Calculated properties

Compound; Symmetry; System; Theory; Remark; Result
AlHfOxNy glass (Al:Hf = 71:29, O:N = 89:11); -; -; r²SCAN; a learned potential made the glass; low-frequency dielectric constant 12.7
Ba2Au3Ge; Pmm2, No. 25; neutral Au-site vacancy (next to 1 Au and 2 Ge), 24-atom cell, chemical potentials of the pure elements; GGA-PBEsol; -; formation energy E_f 1.23 eV